Calculated properties

Calculations on cubic cesium telluride (Fm-3m) with AM05 yield a volume of the unit cell (Z = 4) of 712.9 Å³. With PET-OMat-S (machine-learned potential), we obtain for cubic PdCu2 (Fd-3m) a volume of the unit cell of 312.5 Å³ and a number of formula units Z of 8. Calculations on InAl3O6 (R3) with r²SCAN yield a volume of the unit cell (hexagonal axes, 30 atoms) of 282.6 Å³ and a volume per atom of 9.421 Å³. With PET-MAD-S 1.6 (machine-learned potential), we obtain for hexagonal niobium carbide (P6_3/mmc) a volume of the unit cell of 45.72 Å³ and a number of atoms in the cell of 4. Calculations on Heusler Rh2MnSn with rVV10 yield a volume of the unit cell of 252.8 Å³, a number of formula units Z of 4 and a volume per atom of 15.80 Å³. With r²SCAN, we obtain for triclinic CuIn2WO4 (P-1) a volume of the unit cell (Z = 6) of 754.1 Å³ and a volume per atom of 15.71 Å³. With r²SCAN+U, we obtain for Na2Ni2Mo3O12 (P212121) a volume of the unit cell of 1013 Å³, a number of formula units Z of 4 and a volume per atom of 13.33 Å³. Calculations on orthorhombic Ce3B10C4 (Amm2) with r²SCAN yield a volume of the unit cell (Z = 2) of 367.5 Å³. Calculations on SnGeSe4 (Cmmm) with r²SCAN+rVV10 yield a volume of the unit cell (12 atoms) of 304.8 Å³. With PBE+D3(BJ), we obtain for monoclinic LuNbS6 (Pm) a volume of the unit cell of 157.1 Å³ and a number of formula units Z of 1. Calculations on ScHf4N5 (R-3m) with r²SCAN+rVV10 yield a volume of the unit cell (hexagonal axes) of 343.8 Å³, a number of formula units Z of 3 and a volume per atom of 11.46 Å³. With r²SCAN+U, we obtain for cubic Rb2HgCoF6 (Fm-3m) a volume of the unit cell (40 atoms) of 646.0 Å³ and a volume per atom of 16.15 Å³. Calculations on K2Zn3S4 (P2/c) with r²SCAN yield a volume of the unit cell (Z = 2) of 411.1 Å³. Calculations on ScInN2 (P3m1) with PET-OMat-S (machine-learned potential) yield a volume of the unit cell of 121.8 Å³, a number of formula units Z of 2 and a volume per atom of 15.23 Å³. Calculations on monoclinic ordered Rb1.5K0.5CuSb (Pm) with GGA-PBEsol yield a volume of the unit cell of 272.7 Å³, a number of atoms in the cell of 8 and a volume per atom of 34.08 Å³. With r²SCAN+D3(BJ), we obtain for ZrS2 (R-3m) a volume of the unit cell (hexagonal axes, 27 atoms) of 618.9 Å³. Calculations on tetragonal BaPdInAl2 (I4mm) with r²SCAN yield a volume of the unit cell of 239.5 Å³, a number of atoms in the cell of 10 and a volume per atom of 23.95 Å³. Calculations on Ca3Cd (Fm-3m) with GGA-PBE yield a volume of the unit cell of 532.4 Å³ and a number of atoms in the cell of 16. Calculations on PdIn (Pm-3m) with GGA-PBE yield a volume of the unit cell (2 atoms) of 35.93 Å³. With r²SCAN+rVV10, we obtain for XA-type Fe2CoSi a volume of the unit cell (Z = 4) of 171.0 Å³. Calculations on orthorhombic BaCdCu2O4 (Cmmm) with r²SCAN+rVV10 yield a volume of the unit cell (16 atoms) of 249.1 Å³. Calculations on orthorhombic ordered InI0.5Br0.5 (Amm2) with r²SCAN+rVV10 yield a volume of the unit cell (8 atoms) of 270.7 Å³. Calculations on monoclinic SnSi6C (Pm) with PET-MAD-S 1.6 (machine-learned potential) yield a volume of the unit cell of 148.2 Å³ and a number of formula units Z of 1. With rSCAN, we obtain for beta-cobalt a volume of the unit cell of 43.31 Å³ and a number of atoms in the cell of 4. Calculations on orthorhombic HgGeSe3 (C222_1) with r²SCAN+rVV10 yield a volume of the unit cell (Z = 4) of 552.2 Å³. Calculations on ThCr2Si2-type SmNi2As2 with r²SCAN yield a volume of the unit cell of 162.7 Å³ and a number of atoms in the cell of 10. With r²SCAN, we obtain for orthorhombic CaPtSi (Pnma) a volume of the unit cell (Z = 4) of 223.4 Å³. With optB88-vdW, we obtain for hexagonal zinc diphosphide (P6_3/mmc) a volume of the unit cell of 99.95 Å³, a number of formula units Z of 2 and a volume per atom of 16.66 Å³. Calculations on orthorhombic Ti5NbTa2C6 (Amm2) with HSEsol yield a volume of the unit cell of 319.1 Å³ and a number of atoms in the cell of 28. Calculations on trigonal GeInSbSe (P3m1) with SevenNet-l3i5+D3(BJ) (machine-learned potential) yield a volume of the unit cell (4 atoms) of 113.8 Å³. Calculations on orthorhombic AlBiS (Cmc2_1) with PET-OMat-S (machine-learned potential) yield a volume of the unit cell of 336.9 Å³, a number of atoms in the cell of 12 and a volume per atom of 28.08 Å³. With WC, we obtain for tetragonal SrCuSeF (P4/nmm) a volume of the unit cell of 143.3 Å³ and a number of formula units Z of 2.